Simulation summary

Within r2SCAN+rVV10, In2SiS3 (space group P-1) is found to have a Si-site V_zz of 2.44 ×10²¹ V/m² and a Si quadrupolar asymmetry parameter η_Q of 0.97.

O-site Cl (ClO) in Ge3O4 (space group #135) (8g site at (0.33, 0.83, 0.25), under growth conditions most favorable to the defect) was studied in r2SCAN with HSE06 band edges, where its formation energy in the 0 charge state with the Fermi level at the valence band maximum equals 2.91 eV and its formation energy in the -1 charge state with the Fermi level at the valence band maximum equals 5.40 eV.

CrB-type ThPt was studied in PBEsol + spin-orbit coupling, where its ω_p (E ∥ a) equals 4.9 eV, its b-axis plasma energy equals 4.4 eV and its Drude plasma energy ħω_p in the c direction equals 4.5 eV.

Within r2SCAN meta-GGA, BeGeAsP (space group #24) is found to have a m*_DOS (electrons) of 0.59 m_e, an effective density of states in the conduction band at 300 K of 1.1e+19 cm⁻³, an energy separation to the next conduction band of 0.01 eV, a hole eff. mass of 0.34 m_e, a density of states effective mass of holes of 0.57 m_e and a VB effective density of states at 300 K of 1.1e+19 cm⁻³.